{"formula": "FeScV", "sg": "Imma", "xc": "r²SCAN", "CIE L*": 80, "a* (CIELAB colour)": 0.00, "b* coordinate in CIELAB colour space": 7, "CIELAB chroma C*": 7}
{"formula": "La4SbSe2Si", "sg": "P2/m", "xc": "r²SCAN+rVV10", "CIE L*": 62, "a* (CIELAB colour)": -1, "b* coordinate in CIELAB colour space": -4, "CIELAB chroma C*": 4}
{"formula": "CuF6GaZn", "sg": "P-31c", "xc": "r²SCAN", "CIE L*": 28, "a* (CIELAB colour)": 1, "b* coordinate in CIELAB colour space": 1, "CIELAB chroma C*": 2}
{"formula": "Pt2Sn4Sr3", "sg": "C2/m", "xc": "r²SCAN", "CIE L*": 73, "a* (CIELAB colour)": 2, "b* coordinate in CIELAB colour space": -5, "CIELAB chroma C*": 5}